Simulation summary

r2SCAN run on La2AgAl [P4/mmm] finished: unit cell volume = 110.5 Å³, number of formula units Z = 1
r2SCAN run on Ba4N3F [Pm-3m] finished: volume of the unit cell = 179.2 Å³, number of atoms in the cell = 8